First-principles data

With r2SCAN+rVV10 with HSE06 band edges, we obtain for a Mo₃B₂ (100) [P4/mbm]/ThS₂ (100) [Pnma] stack (remark: this method failed a lab check: a barrier's change between two metals on one substrate) a Schottky barrier height for electrons of 0.00600 eV and a Schottky barrier height for holes of 1.64 eV.

With r2SCAN+rVV10 with HSE06 band edges, we obtain for Fm-3m Pd(111) on R-3m Ba2PCl(0001) (remark: this method failed a lab check: a barrier's change between two metals on one substrate) a Schottky barrier height for electrons of 1.49 eV and a Schottky barrier height for holes of 0.321 eV.